First-principles data

## Re$_4$Cu$_3$CaO$_{12}$ [Im$\bar{3}$]
r2SCAN+U results
crystallographic density D$_x$: 9.11 g/cm3
formation energy ΔE$_{cp}$ relative to the most competing phases: 184 meV atom⁻¹

## Sc3Bi2Se [Fddd]
r²SCAN results
crystallographic density D$_x$: 7.05 g/cm3
formation energy ΔE$_{cp}$ relative to the most competing phases: 47 meV atom⁻¹
atomization energy per atom: 4.32 eV per atom
total DOS at the Fermi energy: 0.44 per eV per atom